Calculated properties

monoclinic ZnTi$_9$S$_{16}$ [Pc]
functional: HSE06
largest absolute integrated magnetization in any Ti atomic sphere: 0.70 μB

PrPO4 [P21/c]
functional: r2SCAN
average Bader volume of Pr: 16.4 Å³
average Bader volume of P: 2.7 Å³
average Bader volume of O: 14.0 Å³

monoclinic Ca(OH)$_2$ [C2/c]
functional: r2SCAN
averaged Ca self-IFC: 139 N/m
averaged O self-IFC: 342 N/m
averaged H self-IFC: 278 N/m

Ba3Bi2O8 [R-3m]
functional: HSE06
theoretical E$_g$: 2.94 eV

cubic cesium lead bromide (100)/silicon (100) interface, fit 2
functional: r2SCAN+rVV10
d$_{min}$ (film–substrate): 2.32 Å
interface dipole barrier: 0.519 eV

Ca2RhSnGe [C2/m, #12]
functional: r2SCAN
optical reflectivity R at 450 nm: 46 %
optical reflectivity R at 550 nm: 44 %
optical reflectivity R at 633 nm: 42 %
optical reflectivity R at 650 nm: 42 %

rhombohedral BaPd$_2$Ag [R-3m]
functional: r2SCAN
mean atoms-in-molecules (AIM) charge on Ba: 1.31 e
mean atoms-in-molecules (AIM) charge on Pd: -0.54 e
mean atoms-in-molecules (AIM) charge on Ag: -0.23 e

orthorhombic Tb$_2$Al [Pnma]
functional: r2SCAN
zz component of the Al electric-field-gradient tensor in its principal axis system: -0.94 ×10²¹ V/m²
EFG asymmetry parameter η at the Al site: 0.54
magnitude of the Al quadrupole coupling constant: 3.33 MHz
highest pure quadrupole resonance frequency of aluminum: 0.950 MHz

tetragonal SnTe$_3$ [P4/nmm], (1 0 0) face, 11.0 Å thick film
functional: v2-sregTM
remark: doubtful
average DOS within approximately ±0.2 eV of the Fermi level: 0.330 states/eV per atom

rhombohedral MgV$_2$TaO$_6$ [R3]
functional: HSE06
theoretical E$_g$: 1.08 eV

TaOsC [P4/nmm], (110) surface
functional: r2SCAN
surface energy per unit area: 1.89 J m⁻²

Co(0001) on NaCl(001) (rock salt structure)
functional: r2SCAN+rVV10
interfacial distance: 2.82 Å

cubic VPt$_3$ [Pm-3m], 300 K
functional: r2SCAN
median phonon MFP for thermal transport: 11 nm
v$_{median}$ of heat-carrying phonons: 1.9 km/s
median lifetime of heat-carrying phonons: 6.8 ps

amorphous CoBPC (atomic ratio Co:B:P:C = 70:6:17:7)
functional: r2SCAN
remark: a learned potential made the glass; this method failed its lab check
lattice component of the thermal conductivity at room temperature: 0.84 W/m·K

tetragonal MgTl$_2$SiTe$_4$ [I-42m], (1 0 0) face, 4.2 Å thick film
functional: HSE06
mean nearest-neighbour (NN) spacing: 2.813 Å
slab thickness between the outermost nuclei: 2.780 Å
shortest interatomic contact: 2.533 Å

monoclinic La$_3$CoSi$_3$ [C2/m]
functional: r2SCAN
logarithmic volume derivative of the magnetic moment: 1.31
inverse volume compressibility: 61.5 GPa

rhombohedral NiPtO$_2$ [R-3m]
functional: r2SCAN+U
remark: metallic, and in good metals electrons carry most of the heat
bulk modulus divided by modulus of rigidity: 2.37
longitudinal wave velocity: 5.35 km/s
sound velocity v$_T$ (shear mode): 2.78 km/s
average elastic wave velocity v$_m$: 3.11 km/s
T$_{Debye}$: 419 K
minimum lattice thermal conductivity: 1.2 W/m·K

vanadium phosphide (10-10)/tantalum iridium telluride (001) interface
functional: r2SCAN+rVV10
work of separation (WoS): 0.570 J m⁻²
d$_{min}$ (film–substrate): 2.72 Å
contact potential V$_c$: 0.284 eV

2H-CuGaO$_2$ [P6$_3$/mmc]
functional: r2SCAN shifted to the HSE06 gap
n(0): 2.13
high-frequency dielectric constant: 4.55
refractive index at 589 nm: 2.21
long-wavelength birefringence: 0.223
589 nm birefringence: 0.274
absorption threshold for vertical transitions at α = 1 μm⁻¹: 4.35 eV

orthorhombic La$_2$CuNpS$_5$ [Cmc2$_1$]
functional: r2SCAN
magnetization M: 0.44 μ_B/atom

Y5Cr2C7 [Cmmm]
functional: r2SCAN
remark: metallic, and in good metals electrons carry most of the heat
bulk modulus divided by modulus of rigidity: 1.68
longitudinal wave velocity: 6.43 km/s
sound velocity v$_T$ (shear mode): 3.71 km/s
average elastic wave velocity v$_m$: 4.12 km/s
T$_{Debye}$: 507 K
minimum lattice thermal conductivity: 1.3 W/m·K

trigonal AgAsTeO$_6$ [P-31c], O vacancy, chemical potentials set by the host's decomposition products
functional: r2SCAN with HSE06 band edges
remark: further charges may be stable
formation energy in the 0 charge state with the Fermi level at the valence band maximum: 1.44 eV

cubic Cs$_2$SnF$_6$ [Fm-3m]
functional: LDA
electron effective mass m*: 0.71 m0

monoclinic ordered Mg$_{0.5}$Cd$_{0.5}$Te$_{0.75}$Se$_{0.25}$ [C2], electron transport
functional: HSE06+SOC
S (600 K, doping 1e+18 cm⁻³): -353 μV K⁻¹
S (600 K, doping 1e+19 cm⁻³): -169 μV K⁻¹
S (600 K, doping 1e+20 cm⁻³): -52 μV K⁻¹